Q: What does r2SCAN+U give for BaMn2(P2O7)2 (P-1)?
A: The RMS atomic displacement (Ba, a axis, 298 K) is 0.115 Å, the root-mean-square displacement of barium atoms along b at 298 K is 0.085 Å, the rms displacement of Ba along c at 298 K is 0.128 Å, the RMS atomic displacement (Mn, a axis, 298 K) is 0.066 Å, the root-mean-square displacement of manganese atoms along b at 298 K is 0.063 Å and the rms displacement of Mn along c at 298 K is 0.085 Å.